DFT results

1. SrLaAsTe (R3m), holes: HSE06 + spin-orbit coupling Seebeck coefficient S at T = 900 K and doping concentration 1e+18 cm⁻³ 586 uV/K, Seebeck coefficient S at T = 900 K and doping concentration 1e+19 cm⁻³ 400 uV/K, Seebeck coefficient S at T = 900 K and doping concentration 1e+20 cm⁻³ 218 uV/K, Seebeck coefficient S at T = 900 K and doping concentration 1e+21 cm⁻³ 96 uV/K
2. SrCuNb2O6F (I-4m2), electrons: r²SCAN + spin-orbit coupling (remark: The undoped crystal's own electrons and holes change the coefficient by 10 μV/K or more up to 10¹⁹ per cm³ at 300 K, up to 10²⁰ at 600 K and up to 10²⁰ at 900 K, and the second set's often at heavier doping and lower temperature too. Those values hang on the gap, and on giving electrons and holes the same relaxation time. r2SCAN usually makes a gap too narrow. HSE06 gives these bands a gap of 1.28 eV) Seebeck coefficient S at T = 900 K and doping concentration 1e+18 cm⁻³ -165 uV/K, Seebeck coefficient S at T = 900 K and doping concentration 1e+19 cm⁻³ -164 uV/K, Seebeck coefficient S at T = 900 K and doping concentration 1e+20 cm⁻³ -157 uV/K, Seebeck coefficient S at T = 900 K and doping concentration 1e+21 cm⁻³ -69 uV/K